Computed values

Crystal	Space group	Theory	EFG tensor eigenvalue Vzz for La [×10²¹ V/m²]	Asymmetry parameter of the electric field gradient at La	Absolute value of eQV_zz/h at the lanthanum nucleus [MHz]	Highest-frequency La NQR line [MHz]	EFG tensor eigenvalue Vzz for Al [×10²¹ V/m²]	Asymmetry parameter of the electric field gradient at Al
tetragonal LaOs2Al2B	#123	r2SCAN	-14.3	0.00	71.3	15.3	-0.49	0.00